Simulation summary

Within r²SCAN, magnesium phosphide (R-3c) is found to have an effective mass of electrons of 0.62 mₑ.

Within r²SCAN+rVV10, HgAl2Te4 (I-4) is found to have an EFG V_zz (Te) of -22.7 ×10²¹ V/m² and an EFG asymmetry (Te) of 0.14.

LiAgTa2Se6 (R3) was studied in LDA, where its calculated electronic band gap equals 0.42 eV.

Within PBEsol, BaPtSeO6 (P312) (remark: without LO-TO splitting) is found to have a highest Γ-point phonon frequency of 685 cm^-1.